Calculated properties

DFT (PBEsol) gives In3TePS in No. 156 a D_calc of 6.332 g/cc, an average nearest-neighbor distance ⟨dNN⟩ of 2.796 Å, a cell parameter a of 4.040 Å, a c of 9.925 Å and a mean distance between the phosphorus site and the 6 closest atoms of 2.742 Å.
r2SCAN meta-GGA gives In3Zr2Sc3 in No. 71 a 11 component of the elastic stiffness tensor in Voigt notation of 116 GPa, a 12 component of the elastic stiffness tensor in Voigt notation of 66.3 GPa, a 13 component of the elastic stiffness tensor in Voigt notation of 64.7 GPa, a 22 component of the elastic stiffness tensor in Voigt notation of 129 GPa, a 23 component of the elastic stiffness tensor in Voigt notation of 38.1 GPa and a 33 component of the elastic stiffness tensor in Voigt notation of 127 GPa.
r2SCAN meta-GGA gives Co2HfY2 in No. 71 a 44 component of the elastic stiffness tensor in Voigt notation of 25.6 GPa, a 55 component of the elastic stiffness tensor in Voigt notation of 42.0 GPa and a 66 component of the elastic stiffness tensor in Voigt notation of 42.0 GPa.
r2SCAN meta-GGA predicts that SnRuY2C in No. 123 has a real part of the relative permittivity at 633 nm of -0.69 and an imaginary permittivity ε″ at 633 nm of 17.
r2SCAN meta-GGA predicts that RuFeP in No. 129 has an absorption cross section per unit volume of a small sphere in water from 400 to 700 nm of 12 μm²/μm³ and an absorption cross section per unit volume of a small sphere in water from 700 to 1350 nm of 3.2 μm²/μm³.
r2SCAN with spin–orbit coupling predicts that electrons in YAuSn in P63mc (remark: The undoped crystal's own electrons and holes change the coefficient by 10 μV/K or more up to 10²¹ per cm³ at 300 K, up to 10²¹ at 600 K and up to 10²¹ at 900 K, and the second set's often at heavier doping and lower temperature too. Those values hang on the overlap, and on giving electrons and holes the same relaxation time. r2SCAN can close a real gap. HSE06 gives these bands no gap) has a Seebeck coefficient α for a doping density of 1e+18/cm³ at 900 K of -19 uV/K, a Seebeck coefficient α for a doping density of 1e+19/cm³ at 900 K of -19 uV/K, a Seebeck coefficient α for a doping density of 1e+20/cm³ at 900 K of -26 uV/K and a Seebeck coefficient α for a doping density of 1e+21/cm³ at 900 K of -59 uV/K.
r2SCAN+rVV10 gives C30H16N4 in No. 2 an electron effective mass of 2.40 m0.
DFT (PBEsol) gives CoIrTi6 in No. 139 an enthalpy of formation of -0.36 eV/atom.
r2SCAN meta-GGA predicts that Pd3Ba2As5 in No. 72 has a dNN(Pd–As) of 2.61 Å and a dNN(Ba–As) of 3.21 Å.
r2SCAN meta-GGA predicts that InZnLa3 in No. 63 has a dNN(La–Zn) of 3.27 Å and a dNN(La–In) of 3.32 Å.
HSE06 with spin–orbit coupling gives positive charge carriers (holes) in BeCd3Te4 in No. 215 a Seebeck coefficient α for a doping density of 1e+18/cm³ at 900 K of 649 uV/K, a Seebeck coefficient α for a doping density of 1e+19/cm³ at 900 K of 452 uV/K, a Seebeck coefficient α for a doping density of 1e+20/cm³ at 900 K of 258 uV/K and a Seebeck coefficient α for a doping density of 1e+21/cm³ at 900 K of 100 uV/K.
r2SCAN meta-GGA predicts that Fe5ZrGe in No. 62 has a net magnetic moment μ of 1.62 μ_B/atom.
r2SCAN with spin–orbit coupling predicts that PdLaAs in No. 194 (remark: The undoped crystal's own electrons and holes change the coefficient by 10 μV/K or more up to 10²⁰ per cm³ at 300 K, up to 10²⁰ at 600 K and up to 10²⁰ at 900 K, and the second set's often at heavier doping and lower temperature too. Those values, of which some even have their sign reversed, hang on the overlap, and on giving electrons and holes the same relaxation time. r2SCAN can close a real gap. HSE06 gives these bands no gap) has a 300 K intrinsic carrier concentration of 1.7e+20 per cm³, a 600 K intrinsic carrier concentration of 2.4e+20 per cm³ and a 900 K intrinsic carrier concentration of 3.4e+20 per cm³.
r2SCAN meta-GGA predicts that ordered LaIn0.25Ga0.75 in No. 166 has a volume of 27.9 Å³ per atom.
r2SCAN with HSE06 band edges predicts that La on W's site in beta-La2WO6 in P212121 (site 4a at 0.04 0.38 0.13) (remark: further charges may be stable) has a trap level Et − Ev (-1/-3) of 1.79 eV and a trap depth Ec − Et (-1/-3) of 2.95 eV.
r2SCAN+rVV10 predicts that Sn3MgCa4 in No. 140 has a net magnetic moment μ of 0.00 μ_B/atom.